r2SCAN+rVV10 gives elpasolite Cs2NaAmCl6 a nearest-neighbour bond length d(Am–Cl) of 2.69 Å, a nearest-neighbour bond length d(Na–Cl) of 2.70 Å and a nearest-neighbour bond length d(Cs–Cl) of 3.81 Å. DFT (r2SCAN) gives La4Ir3Ga16 (P4/mmm) a nearest-neighbour bond length d(Ir–Ga) of 2.56 Å, a NN Ga–Ga separation of 2.62 Å and a nearest-neighbour bond length d(La–Ga) of 3.10 Å. DFT (r2SCAN) predicts that Na2TbScSe4 (P2/m) has a nearest-neighbour bond length d(Sc–Se) of 2.75 Å, a nearest-neighbour bond length d(Tb–Se) of 2.85 Å and a nearest-neighbour bond length d(Na–Se) of 2.96 Å. DFT (r2SCAN) predicts that YSiB (P-6m2, No. 187) has a nearest-neighbour bond length d(Si–B) of 2.05 Å and a nearest-neighbour bond length d(Y–Si) of 2.91 Å. DFT (r2SCAN) gives Fe2WSi (P4/mmm, No. 123) a nearest-neighbour bond length d(Fe–Si) of 2.45 Å and a nearest-neighbour bond length d(Fe–W) of 2.60 Å. DFT (r2SCAN) gives Zr2Be2Al (P4/mbm, No. 127) a NN Be–Be separation of 2.20 Å, a nearest-neighbour bond length d(Be–Al) of 2.53 Å and a nearest-neighbour bond length d(Zr–Be) of 2.70 Å. r2SCAN+rVV10 predicts that Na2TeCl5 (Cmcm) has a nearest-neighbour bond length d(Te–Cl) of 2.48 Å and a nearest-neighbour bond length d(Na–Cl) of 2.74 Å. DFT (r2SCAN) gives Fr2Mg3F8 (C2/m, No. 12) a nearest-neighbour bond length d(Mg–F) of 1.97 Å and a nearest-neighbour bond length d(Fr–F) of 2.87 Å. DFT (r2SCAN) gives Pt3Ga2As (Cmcm, No. 63) a nearest-neighbour bond length d(Pt–As) of 2.52 Å and a nearest-neighbour bond length d(Pt–Ga) of 2.56 Å. DFT (r2SCAN) gives Zr4AuN2 (Cmcm, No. 63) a nearest-neighbour bond length d(Zr–N) of 2.26 Å and a nearest-neighbour bond length d(Zr–Au) of 2.77 Å. DFT (r2SCAN) predicts that TiVInC (P-6m2, No. 187) has a nearest-neighbour bond length d(V–C) of 2.05 Å, a nearest-neighbour bond length d(Ti–C) of 2.10 Å, a nearest-neighbour bond length d(V–In) of 2.92 Å and a nearest-neighbour bond length d(Ti–In) of 3.01 Å. r2SCAN+U predicts that TaMoO5 (C2/c, No. 15) has a nearest-neighbour bond length d(Mo–O) of 1.86 Å and a nearest-neighbour bond length d(Ta–O) of 1.93 Å. r2SCAN+rVV10 predicts that Ba2CuSi (R3m, No. 160) has a nearest-neighbour bond length d(Cu–Si) of 2.51 Å, a nearest-neighbour bond length d(Ba–Cu) of 3.30 Å and a nearest-neighbour bond length d(Ba–Si) of 3.30 Å. DFT (r2SCAN) gives Y4FeAl (C2/m, No. 12) a NN Fe–Fe separation of 2.18 Å, a nearest-neighbour bond length d(Y–Fe) of 2.84 Å and a nearest-neighbour bond length d(Y–Al) of 3.12 Å. r2SCAN+rVV10 gives C5H5O3N (P-1) a nearest-neighbour bond length d(H–O) of 1.02 Å, a nearest-neighbour bond length d(C–H) of 1.08 Å, a nearest-neighbour bond length d(C–O) of 1.23 Å and a nearest-neighbour bond length d(C–N) of 1.32 Å. r2SCAN+rVV10 predicts that RbLuAs2S7 (C2) has a nearest-neighbour bond length d(As–S) of 2.14 Å, a nearest-neighbour bond length d(Lu–S) of 2.66 Å and a nearest-neighbour bond length d(Rb–S) of 3.50 Å. r2SCAN+rVV10 gives ordered GaI0.8Br0.2 (I4, No. 79) a nearest-neighbour bond length d(Ga–Br) of 2.94 Å and a nearest-neighbour bond length d(Ga–I) of 3.21 Å. DFT (r2SCAN) gives Hg1212 (Hg1212) a nearest-neighbour bond length d(Cu–O) of 1.93 Å, a nearest-neighbour bond length d(Hg–O) of 1.98 Å, a nearest-neighbour bond length d(Ca–O) of 2.48 Å and a nearest-neighbour bond length d(Ba–O) of 2.72 Å. DFT (r2SCAN) gives Na3Sc2SbS6 (C2/m, No. 12) a nearest-neighbour bond length d(Sc–S) of 2.61 Å, a nearest-neighbour bond length d(Sb–S) of 2.72 Å and a nearest-neighbour bond length d(Na–S) of 2.82 Å. r2SCAN+U gives Na5PuO6 (C2/m, No. 12) a nearest-neighbour bond length d(Pu–O) of 1.98 Å and a nearest-neighbour bond length d(Na–O) of 2.32 Å. DFT (r2SCAN) gives ordered In0.125Ga0.75Al0.125 (P4/mmm, No. 123) a nearest-neighbour bond length d(Ga–Al) of 2.83 Å, a NN Ga–Ga separation of 2.83 Å and a nearest-neighbour bond length d(In–Ga) of 2.83 Å. DFT (r2SCAN) gives CaCr6S8 (R-3) a nearest-neighbour bond length d(Cr–S) of 2.33 Å and a nearest-neighbour bond length d(Ca–S) of 2.77 Å. DFT (r2SCAN) gives Hf2PtAl2 (P4/mbm) a nearest-neighbour bond length d(Pt–Al) of 2.48 Å and a nearest-neighbour bond length d(Hf–Al) of 2.77 Å. DFT (r2SCAN) predicts that La5As2O10Cl (C2/m, No. 12) has a nearest-neighbour bond length d(As–O) of 1.76 Å, a nearest-neighbour bond length d(La–O) of 2.33 Å and a nearest-neighbour bond length d(O–Cl) of 3.33 Å.